DFT results

crystal	symmetry	case	theory	remark	result
MnO6P2	C2/c	-	r²SCAN+U	-	C11 68.8 GPa; C12 35.6 GPa; C13 38.0 GPa; C22 120 GPa; C23 59.0 GPa; C33 84.3 GPa
Al4C5Ti2	R-3m	-	PBEsol	-	DOS near E_F (about ±0.4 eV) 0.190 states/eV per atom
CaMnAl6	P4/mmm	-	HSE06	doubtful	compression modulus 63 GPa
Sc2RuP	Amm2	-	r2SCAN	-	average Sc Bader charge 1.54 e; average Ru Bader charge -1.56 e; average P Bader charge -1.51 e
As2Th	Pnma	-	r²SCAN+SOC	The undoped crystal's own electrons and holes change the coefficient by 10 μV/K or more up to 10²⁰ per cm³ at 300 K, up to 10²⁰ at 600 K and up to 10²⁰ at 900 K, and the second set's often at heavier doping and lower temperature too. Those values hang on the overlap, and on giving electrons and holes the same relaxation time. r2SCAN can close a real gap. HSE06 gives these bands no gap	undoped Seebeck coefficient at 300 K in the density-of-states scattering model 11 uV/K; undoped Seebeck coefficient at 600 K in the density-of-states scattering model 9 uV/K; undoped Seebeck coefficient at 900 K in the density-of-states scattering model 13 uV/K
Ir2CdGa	Cmmm	-	r2SCAN	-	DOS near E_F (about ±0.4 eV) 0.364 states/eV per atom; highest Gamma-point phonon wavenumber of the calculated cell 232.7 cm⁻¹
Nd3Th	R-3m	-	r²SCAN+rVV10	-	ΔE_f 0.0 eV atom⁻¹
Au5SnZn4	P4/mmm	-	r2SCAN	-	lightness in the CIE L*a*b* color space 93; colour parameter a* -2; CIE b* 2; CIELAB chroma C* 3
Cu4Se6Tl3U	P2_1/c	-	r2SCAN	-	ΔE_f -0.7 eV atom⁻¹
YCu2	Imma	-	r2SCAN	-	unscreened plasma energy ħω_pl 4.3 eV; root-mean-square Fermi velocity 0.45 ×10⁶ m/s; N(E_F) for both spins 0.62 per eV per atom; total e–ph coupling constant 0.50; electron-phonon coupling parameter for transport 0.51; phonon energy ħω where cumulative λ_tr(ω) reaches λ_tr/2 11 meV
Ba2MnSe3	Cmcm	-	r²SCAN+rVV10	elastically unstable	calculated density 4.87 g/cm³
CrLuOY2	P4/mmm	at 15 GPa	PBEsol+SOC	-	computed E_gap 0.0 eV
CaPb4Se5	R-3m	-	strained cells' levels (r²SCAN, without spin-orbit coupling)	-	valence-band deformation potential 3.2 eV
calomel (ClHg)	-	-	PBE0	the highest polar mode's	TO phonon wavenumber at the Brillouin zone centre 253 cm⁻¹
CeSe3Y	Cmcm	-	r²SCAN+rVV10	-	m_e* (DOS) 0.41 m_0; electron effective density of states (Nc) at 300 K 6.6e+18 cm⁻³; ΔE to next CB (same spin) 0.46 eV; E_CBM(opposite spin) − E_CBM 0.11 eV; hole effective mass m_h* 9.7 m_0; hole density-of-states effective mass 4.6 m_0
MgO4V2	Cm	-	r²SCAN+U and HSE06	-	ε_s 12
BiO4Sc	P2/c	-	G₀W₀@r²SCAN (with r²SCAN's spin-orbit coupling added)	-	computed difference between the direct and fundamental band gaps (G0W0+SOC) 0.05 eV
Fe3Nb2Zn	P6_3/mmc	-	r2SCAN	-	shear modulus μ 75.4 GPa; Young modulus 196 GPa; ν 0.30; calculated density 8.42 g/cm³; B 167 GPa; elastic anisotropy (universal index) 1.0
MnPt8	I4/mmm	-	HSEsol	doubtful	volume per atom 15 Å^3/atom
AgAlZr	Cmcm	-	r2SCAN	-	reflectance at a wavelength of 450 nm 56 %; reflectance at a wavelength of 550 nm 57 %; reflectance at a wavelength of 633 nm 57 %; reflectance at a wavelength of 650 nm 57 %
AsCuSe	Pbcn	absolute temperature 300 K	r2SCAN	-	median mean free path Λ of thermal energy carriers 93 nm; median group velocity of heat-carrying phonons 2.0 km/s; median phonon lifetime (heat-carrying modes) 43 ps
CRb	P-62m	-	r2SCAN	-	min. optical phonon freq. at Γ (imag. as negative) -33.93 cm⁻¹; direction-averaged optical dielectric constant 2.639; zero-frequency electronic refractive index (directional average) 1.625; double refraction (n_e − n_o) 0.087
Au(111) on NaTaO3(001) (orthorhombic perovskite structure)	-	-	r²SCAN+rVV10 with HSE06 band edges	-	electron injection barrier 0.89 eV
hafnium silicate covered by Mo3Ir	-	-	r²SCAN with HSE06 band edges	a learned potential made the glass; doubtful	hole injection barrier 4.48 eV
B2O6SrTe	R-3	-	r2SCAN	-	electric field gradient V_zz at Sr -5.07 ×10²¹ V/m²; asymmetry parameter η of the Sr EFG tensor 0.00; magnitude of e²qQ/h at the Sr site 37.4 MHz; highest NQR transition frequency for Sr 6.23 MHz; electric field gradient V_zz at B 2.62 ×10²¹ V/m²; asymmetry parameter η of the B EFG tensor 0.00
a-O-La-Hf (18.2 at.% La and 18.2 at.% Hf, balance O)	-	interstitial Cu (Cu(i))	HSE06	this method missed its lab check; a learned potential made the glass	standard deviation over sites of the vertical charge transition level above the VBM, charge +3 to +2 0.50 eV; standard deviation over sites of the vertical charge transition level above the VBM, charge +2 to +1 0.50 eV; standard deviation over sites of the vertical charge transition level above the VBM, charge +1 to +2 0.44 eV; standard deviation over sites of the vertical charge transition level above the VBM, charge 0 to +1 0.42 eV; standard deviation over sites of the vertical charge transition level above the VBM, charge 0 to -1 0.22 eV; standard deviation over sites of the vertical charge transition level above the VBM, charge -1 to 0 0.38 eV
Be3Ge3Mn4O12S	P-43n	-	r²SCAN+U and HSE06	-	maximum longitudinal piezoelectric stress coefficient 0.13 C/m²; max. longitudinal piezo coefficient d 1.3 pC/N; maximum shear piezoelectric coefficient d 2.3 pC/N; absolute hydrostatic piezoelectric constant d_h 0.0 pC/N; longitudinal piezoelectric g constant maximised over direction 21.9 mV m/N; largest electromechanical coupling k_t² 0.2 %
GaN2SZr4	P-6m2	-	r2SCAN	-	C11 264 GPa; C12 116 GPa; C13 113 GPa; C33 280 GPa; C44 120 GPa
Ag2SiS3	Cmc21	-	HSE06	-	computed smallest valence-to-conduction band separation at the same k-point 2.81 eV; bandgap calculated with spin–orbit coupling (SOC) 2.34 eV
Ag4AlSr2Zn3	P-4m2	-	r2SCAN	-	optical absorption per unit volume of a small spherical particle in water between 400 and 700 nm 23 μm²/μm³; optical absorption per unit volume of a small spherical particle in water between 700 and 1350 nm 3.0 μm²/μm³
MgPd6Sb2	C2/m	-	r2SCAN	metallic, and in good metals electrons carry most of the heat	ratio of bulk modulus to shear modulus 3.89; speed of longitudinal sound waves 4.22 km/s; transverse speed of sound 1.84 km/s; average speed of sound 2.08 km/s; Debye characteristic temperature 244 K; κ_ph,min 0.68 W/m·K
Ag2Se3SiTeZn	Cm	-	ensemble Monte Carlo (on r²SCAN's valleys corrected by HSE06)	-	mean electron velocity over the first 50 nm of travel (E = 100 kV/cm) 3.41 10⁷ cm/s; drift velocity of electrons in an electric field of 100 kV/cm 0.82 10⁷ cm/s